At the r2SCAN level, the (001) Nb$_2$Mg$_3$O$_8$ surface (No. 64) (terminated by a half layer of Mg$_2$O$_2$ over O, Nb, MgO$_4$, Nb, O and Mg$_2$O$_2$, from the bulk band edges) shows a surface electron affinity (EA) of 1.8 eV.